| crystal | space group | system | method | result |
|---|---|---|---|---|
| orthorhombic CaTiO₃(100)/rhombohedral BiAlO₃(112̄0) interface | - | - | r2SCAN+rVV10 | shortest nearest-neighbour distance across the interface 1.86 Å |
| cubic TlLa₇ | No. 225 | - | mBEEF | cell volume per atom 33.2 Å^3/atom |
| rhombohedral ordered Mg₀.₈Zn₀.₂O | No. 166 | at 6 gigapascals | DFT (r2SCAN) | average lattice thermal conductivity at 300 K 19.98 W m⁻¹ K⁻¹; κ_L (⊥ c, 300 K) 24.41 W m⁻¹ K⁻¹; c-axis κ_lat at 300 K 11.12 W m⁻¹ K⁻¹; average lattice thermal conductivity of the isotopically pure crystal at 300 K 21.44 W m⁻¹ K⁻¹ |
| orthorhombic Zn₂Ni₂Nb | No. 65 | - | DFT (r2SCAN) | formation energy -0.14 eV per atom |